formula; space group; functional; result
Zn2Fe2OTe3; P-4m2; r2SCAN; volume of the conventional unit cell (Z = 1) 183.2 Å³
V3O5(OH); Cm; HSE06; "volume of the conventional unit cell (20 atoms) 183.0 Å³; volume per atom 9.150 Å³"
ordered In0.5Ga0.5S; P63mc, No. 186; r2SCAN+D4; "volume of the conventional unit cell 191.8 Å³; number of atoms in the cell 8; volume per atom 23.97 Å³"
AlPO4; P21, No. 4; PBE; volume of the conventional unit cell (Z = 2) 194.7 Å³
In6As5N; P31m, No. 157; PBEsol; volume of the conventional unit cell (12 atoms) 306.3 Å³
K2Ag4BiAs; Pmm2; HSE06; volume of the conventional unit cell (8 atoms) 229.3 Å³
Si4GePt3; R3, No. 146; rMS-RPBEl; "volume of the conventional unit cell (hexagonal axes, Z = 3) 400.2 Å³; volume per atom 16.68 Å³"
Ag6Rh2NdLa7; Fmm2, No. 42; PET-OMat-S (machine-learned potential); volume of the conventional unit cell (Z = 4) 1767 Å³